Computed values

With DFT-r2SCAN, we obtain for Am2PN4 in Pnma a resistivity times mean free path along worst axis of 79.6 ×10⁻¹⁶ Ω m² and a spin polarisation of current of 100 %. Calculations on Ta4V2C3As3 in C2/c with DFT-r2SCAN yield a resistivity times mean free path along worst axis of 27.0 ×10⁻¹⁶ Ω m². With DFT-r2SCAN, we obtain for YPt2B2C in I4/mmm a resistivity times mean free path along worst axis of 12.5 ×10⁻¹⁶ Ω m². Calculations on Mg3Pd2Ga in P4/mmm with DFT-r2SCAN yield a resistivity times mean free path along worst axis of 12.9 ×10⁻¹⁶ Ω m².